Formula, Symmetry, Theory, Formation energy relative to the convex hull [meV per atom], E_coh [eV atom⁻¹], Density [g/cm^3], ΔHf (incl. SOC) [eV atom⁻¹], lab value
aluminum antimonide (AlSb), F-43m, r²SCAN+rVV10, 0.0, 3.51, 4.23, -0.236, "cohesive energy = 652 kJ/mol (heats of formation), density = 4.26 g/cm³ (cubic, 298 K), formation enthalpy = -50.4 kJ/mol (298 K)"